{"compound": "Sr₃Ga₄O₉(100) surface", "space_group": "P-1", "system": "O-terminated, with Sr beneath, from the bulk band edges", "method": "r2SCAN", "surface electron affinity χ [eV]": 1.99}
{"compound": "BaAl₂Si₂", "space_group": "Pnma", "method": "r2SCAN", "opaque-surface solar absorptance α_sol [%]": 53, "luminous transmittance T_lum for a 10 nm thin film [%]": 15, "width of the hyperbolic region [eV]": 0.00, "average interband ε₂ between 800 and 2500 nm": 4.4}
{"compound": "Ce₅P₄S", "space_group": "Immm", "method": "r2SCAN", "occupied S 3p band center relative to the Fermi level [eV]": -4.30}
{"compound": "Y₂VFeO₂Se₄", "space_group": "C2/m", "method": "AM05+U", "net magnetization [μB per atom]": 0.51}